First-principles data

| compound | space group | functional | unit cell volume [Å³] | number of formula units Z | volume per atom [Å³] |
|---|---|---|---|---|---|
| AlGa3O8Ti | No. 8 | DFT-r2SCAN | 282.3 | 2 | 10.86 |